Q: What does r²SCAN give for orthorhombic La₄Au₂O (lanthanum gold oxide) (Cmce)?
A: The interband ε2 (3 eV) is 5.2 and the interband ε2 (5 eV) is 5.6.

Task: estimate the r²SCAN+rVV10 result for Y4PI5 (C2/m).
Answer: interband ε2 (0.5 eV) 13, interband ε2 (0.75 eV) 8.0, interband ε2 (1 eV) 3.4, interband ε2 (1.25 eV) 3.2, interband ε2 (1.5 eV) 6.9 and interband ε2 (2 eV) 8.4

Task: estimate the r²SCAN result for CaGa2Al6 (P4/mmm).
Answer: interband ε2 (3 eV) 18 and interband ε2 (5 eV) 2.7

Task: estimate the r²SCAN result for tetragonal YRuRhGe₂ (yttrium ruthenium rhodium germanide) (I4̄m2).
Answer: interband ε2 (3 eV) 9.8 and interband ε2 (5 eV) 8.2

Q: What does r²SCAN+rVV10 give for orthorhombic intermetallic Mg₃InBi (Cmcm)?
A: The interband ε2 (3 eV) is 14 and the interband ε2 (5 eV) is 3.1.

Q: What does r²SCAN give for tetragonal intermetallic Mg₄InGa₃ (P4/mmm)?
A: The interband ε2 (3 eV) is 14 and the interband ε2 (5 eV) is 1.4.

Task: estimate the r²SCAN result for MoPdP2 (P63/mmc).
Answer: interband ε2 (3 eV) 16 and interband ε2 (5 eV) 11

Q: What does r²SCAN give for orthorhombic intermetallic Ni₅PdZn₆ (Cmmm)?
A: The interband ε2 (3 eV) is 8.3 and the interband ε2 (5 eV) is 7.2.

Q: What does r²SCAN give for tetragonal intermetallic Rh₁₂IrPt₃ (P4/mmm)?
A: The interband ε2 (3 eV) is 15 and the interband ε2 (5 eV) is 3.8.

Task: estimate the r²SCAN result for orthorhombic intermetallic Fe₃Ni₄ (Immm).
Answer: interband ε2 (0.5 eV) 30, interband ε2 (0.75 eV) 17, interband ε2 (1 eV) 16, interband ε2 (1.25 eV) 20, interband ε2 (1.5 eV) 26 and interband ε2 (2 eV) 27

Task: estimate the r²SCAN result for tetragonal intermetallic Mo₄Al (I4/m).
Answer: interband ε2 (3 eV) 25 and interband ε2 (5 eV) 15

Task: estimate the r²SCAN result for tetragonal intermetallic Zr₆MoAg (I4/mmm).
Answer: interband ε2 (3 eV) 16 and interband ε2 (5 eV) 8.2

Task: estimate the r²SCAN result for orthorhombic Au₃Sb (gold antimonide) (Pmmn).
Answer: interband ε2 (3 eV) 11 and interband ε2 (5 eV) 5.1

Task: estimate the r²SCAN result for tetragonal CuAuO₂ (copper gold oxide) (I4₁22).
Answer: interband ε2 (3 eV) 5.0 and interband ε2 (5 eV) 5.7

Task: estimate the r²SCAN result for BaIr2Zn3 (Cmcm).
Answer: interband ε2 (0.5 eV) 71, interband ε2 (0.75 eV) 56, interband ε2 (1 eV) 39, interband ε2 (1.25 eV) 22, interband ε2 (1.5 eV) 21 and interband ε2 (2 eV) 14

Q: What does r²SCAN+rVV10 give for monoclinic AgY₄Te₂Se (P2/m)?
A: The interband ε2 (0.5 eV) is 40, the interband ε2 (0.75 eV) is 30, the interband ε2 (1 eV) is 23, the interband ε2 (1.25 eV) is 15, the interband ε2 (1.5 eV) is 11 and the interband ε2 (2 eV) is 7.4.

Task: estimate the r²SCAN result for tetragonal intermetallic YMg₄Au₅ (P4/mmm).
Answer: interband ε2 (3 eV) 4.7 and interband ε2 (5 eV) 4.1

Task: estimate the r²SCAN+rVV10 result for BaYbPBr (R3m).
Answer: interband ε2 (0.5 eV) 9.2, interband ε2 (0.75 eV) 5.0, interband ε2 (1 eV) 3.6, interband ε2 (1.25 eV) 2.1, interband ε2 (1.5 eV) 1.6 and interband ε2 (2 eV) 2.3

Q: What does r²SCAN give for trigonal BaLaPt₂As₂ (barium lanthanum platinum arsenide) (P3̄m1)?
A: The interband ε2 (3 eV) is 8.5 and the interband ε2 (5 eV) is 6.1.

Task: estimate the r²SCAN+rVV10 result for 3R-niobium(IV) selenide (R3m).
Answer: interband ε2 (0.5 eV) 0.00, interband ε2 (0.75 eV) 0.03, interband ε2 (1 eV) 3.2, interband ε2 (1.25 eV) 4.6, interband ε2 (1.5 eV) 8.1 and interband ε2 (2 eV) 5.6

Q: What does r²SCAN give for orthorhombic intermetallic Sc₃HfIr₂ (Pmc2₁)?
A: The interband ε2 (0.5 eV) is 71, the interband ε2 (0.75 eV) is 44, the interband ε2 (1 eV) is 28, the interband ε2 (1.25 eV) is 19, the interband ε2 (1.5 eV) is 19 and the interband ε2 (2 eV) is 19.

Task: estimate the r²SCAN result for Pd3Zn3Al2 (P-62m).
Answer: interband ε2 (3 eV) 8.6 and interband ε2 (5 eV) 7.4

Task: estimate the r²SCAN result for hexagonal intermetallic MgCu₂In (P6₃/mmc).
Answer: interband ε2 (0.5 eV) 41, interband ε2 (0.75 eV) 15, interband ε2 (1 eV) 12, interband ε2 (1.25 eV) 11, interband ε2 (1.5 eV) 15 and interband ε2 (2 eV) 29

Q: What does r²SCAN give for Sc2TiZn (P4/mmm)?
A: The interband ε2 (3 eV) is 11 and the interband ε2 (5 eV) is 5.1.

Task: estimate the r²SCAN result for tetragonal Ta₄NiAs (tantalum nickel arsenide) (I422).
Answer: interband ε2 (3 eV) 17 and interband ε2 (5 eV) 12

Q: What does r²SCAN give for tetragonal Pt₃Ge (platinum germanide) (I4/mcm)?
A: The interband ε2 (0.5 eV) is 51, the interband ε2 (0.75 eV) is 39, the interband ε2 (1 eV) is 30, the interband ε2 (1.25 eV) is 30, the interband ε2 (1.5 eV) is 37 and the interband ε2 (2 eV) is 31.

Task: estimate the r²SCAN result for Sr2Ag3AuGa4 (P-4m2).
Answer: interband ε2 (3 eV) 4.3 and interband ε2 (5 eV) 5.3

Task: estimate the r²SCAN result for Ag7Zn5In (Imm2).
Answer: interband ε2 (3 eV) 6.5 and interband ε2 (5 eV) 3.0

Q: What does r²SCAN give for SrIr3Cu2 (P6/mmm)?
A: The interband ε2 (3 eV) is 13 and the interband ε2 (5 eV) is 5.5.

Q: What does r²SCAN give for tetragonal intermetallic V₂FeAl (I4/mmm)?
A: The interband ε2 (3 eV) is 20 and the interband ε2 (5 eV) is 8.4.

Task: estimate the r²SCAN+rVV10 result for tetragonal intermetallic RhBi₄ (P4/nbm).
Answer: interband ε2 (0.5 eV) 91, interband ε2 (0.75 eV) 53, interband ε2 (1 eV) 41, interband ε2 (1.25 eV) 38, interband ε2 (1.5 eV) 33 and interband ε2 (2 eV) 26

Task: estimate the r²SCAN result for rhombohedral intermetallic La₃Ni₂Zn₇ (R3̄m).
Answer: interband ε2 (3 eV) 11 and interband ε2 (5 eV) 5.2